Simulation summary

Cr2MoO6 (P42/mnm), temperature: 300
functional: Boltzmann equation in PET-OMat, on a structure that the potential relaxed and DFT didn't
mean lattice thermal conductivity at 300 K by the Boltzmann equation in a learned potential: 26.38 W/(m K)
lattice thermal conductivity in its best direction at 300 K by the Boltzmann equation in a learned potential: 31.20 W/(m K)
lattice thermal conductivity in its worst direction at 300 K by the Boltzmann equation in a learned potential: 23.97 W/(m K)
ratio of the best direction's lattice thermal conductivity to the worst's at 300 K by the Boltzmann equation in a learned potential: 1.30
mean lattice thermal conductivity with one isotope of each element at 300 K by the Boltzmann equation in a learned potential: 27.08 W/(m K)
mean width of the phonons, as a share of their frequency, at 300 K by the Boltzmann equation in a learned potential: 0.97 %

Cu15ZnAl4 (#123)
functional: r2SCAN meta-GGA
mean Bader charge (Cu): -0.44 e
mean Bader charge (Zn): 0.22 e
mean Bader charge (Al): 1.61 e

KNa3MoO5 (#12)
functional: r2SCAN meta-GGA
r2SCAN gap without the coupling: 3.43 eV

Cd3PbSe2Te2 (Fmm2)
functional: PET-OMat-S (machine-learned potential)
energy of formation: -0.5 eV per atom

K6RaBr8 (#225)
functional: r2SCAN+rVV10
calculated least direct gap: 5.00 eV
calculated band gap with spin-orbit coupling: 4.84 eV

COS (R3m), at 4 GPa
functional: r2SCAN+D3(BJ)-ATM
volume: 16 Å³ per atom

PbFeO(BO3) (#62)
functional: rVV10
spin moment of Fe: 3.34 μB

LaCe2RhPd2Pb3 (#38)
functional: r2SCAN meta-GGA
states at the Fermi level per eV per atom of its element (Pb 6s): 0.012
states at the Fermi level per eV per atom of its element (Pb 6p): 0.30

Am2O3 (#164)
functional: r2SCAN meta-GGA
mean Bader charge (Am): 2.01 e
mean Bader charge (O): -1.34 e

Na4CuMo3O12 (#2)
functional: r2SCAN meta-GGA
energy above hull: 15 meV/atom
cohesive energy: 5.02 eV/atom
density: 3.73 g/cm³

Li2BeSiSe4 (I-4)
functional: DFT (PBEsol)
hole mass (harmonic mean over directions): 0.452 m_e
shear modulus (Hill average): 19.72 GPa
Young's modulus (Hill average): 51.38 GPa
elastic constant C11: 67.67 GPa
elastic constant C12: 25.07 GPa

ordered Mg0.5Zn0.5O (#122)
functional: r2SCAN meta-GGA
mean Bader basin volume (Mg): 5.0 Å³
mean Bader basin volume (Zn): 10.9 Å³
mean Bader basin volume (O): 15.7 Å³

hexagonal WSi2(10-10) surface (#180), a half layer of W termination above 2 Si
functional: r2SCAN meta-GGA
outer atoms move out from slab middle (W): -0.28 Å

trigonal CaI2(0001) with a cubic Na2S(111) overlayer
functional: r2SCAN+rVV10
work of separation: 0.202 J/m²
shortest distance across: 3.70 Å
interface dipole: -0.0923 eV

MnFe3Ni12 (P4/mmm)
functional: r2SCAN meta-GGA
density of states within about 0.4 eV of the Fermi level: 0.546 states/eV per atom
spin polarisation near the Fermi level: -46.52 %
shear modulus (Hill average): 109.2 GPa
Young's modulus (Hill average): 278.6 GPa
elastic constant C11: 294.6 GPa
elastic constant C12: 158.8 GPa

Rb6ScSe4 (#186)
functional: r2SCAN+rVV10
electrons outside the atoms per formula unit: 0.23

Ca2GdRuO6 (#7)
functional: r2SCAN meta-GGA
electron density of states mass: 3.4 m_e
effective density of conduction states at 300 K: 1.6e+20 per cm³
distance to the next conduction band of its spin: 0.09 eV
hole mass: 4.7 m_e
hole density of states mass: 4.9 m_e
effective density of valence states at 300 K: 2.7e+20 per cm³

Pd7Bi (Fm-3m)
functional: r2SCAN meta-GGA
elastic constant (C11): 179 GPa
elastic constant (C12): 156 GPa
elastic constant (C44): 56.6 GPa

Cs3La(AsO4)2 (P-3m1)
functional: r2SCAN meta-GGA
electron mass (in the ab plane): 0.51 m_e
electron mass (along c): 0.46 m_e

Aurivillius-phase Bi2W2O9 (#60)
functional: r2SCAN meta-GGA
shear modulus: 52.3 GPa
Young's modulus: 125 GPa
Poisson ratio: 0.20
density: 8.73 g/cm³
hydrostatic bulk modulus: 67.6 GPa
universal anisotropy index: 0.20

Mg2Ru5AlB2 (P4/mbm)
functional: r2SCAN meta-GGA
field gradient Vzz (Mg): -0.45 ×10²¹ V/m²
field gradient's asymmetry (Mg): 0.27
quadrupole coupling size (Mg): 2.14 MHz
highest NQR line (Mg): 0.634 MHz
field gradient Vzz (Al): 0.25 ×10²¹ V/m²
field gradient's asymmetry (Al): 0.00

Sr2MoO5 (P1)
functional: HSE06 hybrid DFT
calculated band gap: 3.2 eV

Mg2BC2 (#139)
functional: RPA@r2SCAN
remark: doubtful: it includes the strain energy of another functional's geometry
energy of mixing from Mg2C3 and Mg2B3 in the C2/m structure: -161.5 meV/atom

CuZn2IrO6 (#14)
functional: r2SCAN meta-GGA
gap slope with pressure: -1.9 meV/GPa
calculated gap slope with log volume: 0.26 eV
calculated least direct gap slope with log volume: 0.58 eV
log moment slope with log volume: 0.68
hydrostatic bulk modulus: 138 GPa

Bi2WO6 (Aea2), -4.5% biaxial strain in the (001) plane, other dimensions held
functional: SCAN
calculated smallest direct gap: 2.203 eV

SrPdCuZn2 (Imm2)
functional: r2SCAN meta-GGA
remark: metallic, and in good metals electrons carry most of the heat
bulk over shear modulus: 4.77
longitudinal sound speed: 3.66 km/s
transverse sound speed: 1.48 km/s
mean sound speed: 1.68 km/s
Debye temperature: 186 K
minimum lattice thermal conductivity: 0.51 W/(m K)

a-Si0.73Y0.27O1.865
functional: r2SCAN meta-GGA
remark: a learned potential made the glass
formation energy: -3.130 eV/atom

B-Ta2O5, Gd atom occupying a Ta lattice site (Gd_Ta)
functional: DD-RSH-CAM
remark: further charges may be stable
zero phonon line (electron capture at charge -1): 3.57 eV
relaxation energy (electron capture at charge -1): 1.79 eV
mean phonon energy (electron capture at charge -1): 51 meV
lower bound on the Huang Rhys factor (electron capture at charge -1): 35.2
classical barrier to nonradiative capture (electron capture at charge -1): 0.44 eV
emission peak if radiative (electron capture at charge -1): 1.77 eV

ScHfSiAs (#160), spin-orbit: if heavy
functional: the Boltzmann equation for a metal (on r2SCAN's electron-phonon coupling, with PBEsol's spin-orbit correction)
phonon-limited resistivity at 300 K in r2SCAN, with any correction for spin-orbit coupling: 17.25 μΩ cm
phonon-limited resistivity at 300 K along the best direction in r2SCAN, with any correction for spin-orbit coupling: 16.37 μΩ cm
ratio of the highest to the lowest resistivity by direction in r2SCAN, with any correction for spin-orbit coupling: 1.18
mean free path of electrons at 300 K in r2SCAN, with any correction for spin-orbit coupling: 18.9 nm
Drude lifetime of the electrons at 300 K in r2SCAN, with any correction for spin-orbit coupling: 25.5 fs
resistivity at 300 K of a square wire 8 nm wide in r2SCAN, with any correction for spin-orbit coupling: 52.9 μΩ cm

B20 CrSi
functional: DFT (PBEsol)
lowest optical phonon at the zone centre (negative if imaginary): 182.2 cm⁻¹

InSnF3 (#11)
functional: r2SCAN+rVV10
remark: elastically unstable
elastic constant (C46): -12.8 GPa

MgFeGa (P4/nmm)
functional: r2SCAN meta-GGA
resistivity times mean free path along worst axis: 15.4 ×10⁻¹⁶ Ω m²
spin polarisation of current: 61 %